Compound, Space group, Case, Method, Remark, Result
Na6Ge2S7, C2/c, (11-2)-oriented surface, r²SCAN, -, valence band maximum below the vacuum level 5.41 eV
NiFe5O8, C2/m, -, r2SCAN+U and HSE06, has imaginary modes, optical permittivity ε_opt 5.84; n 2.42; n_max − n_min 0.182; normal-incidence reflectivity from ε∞ 0.172; electronic polarizability 21.8 Å³ per formula unit; highest polar longitudinal optical phonon frequency 699 cm^-1
Sc5Si3, P63/mcm, "v(Sc) (q = 0) defect, site 4d at 1/3 2/3 0, Sc-rich", r²SCAN, -, E_form 2.70 eV
Sm2SiO4Te, Pbcm, at 300 K, r²SCAN, -, κph ∥ a 2.7 W m-1 K-1; lattice thermal conductivity along the b axis 3.3 W m-1 K-1; lattice thermal conductivity κl in the c direction 2.1 W m-1 K-1
Sr2BiIn3O8, R3m, -, r²SCAN, -, elastic constant C11 159 GPa; elastic constant C12 87.3 GPa; elastic constant C13 65.5 GPa; elastic constant C33 138 GPa; elastic constant C44 17.9 GPa; elastic constant C14 2.6 GPa
Ta3Cu2, I4/mmm, on the lattice of V3Cu2, SevenNet-l3i5 (machine-learned potential), doubtful: it relaxed to a cell whose proportions differ from the given one's by over 8%, min. optical phonon freq. at Γ (imag. as negative) 91.61 cm^-1
BaCo2(AsO4)2, R-3, "(01-12)-oriented surface, top layer O, then Co", r2SCAN+U, -, calculated E_gap at the surface 2.95 eV
CoNi3, I4/mmm, -, r²SCAN, -, avg. Bader charge (Co) 0.21 e; avg. Bader charge (Ni) -0.07 e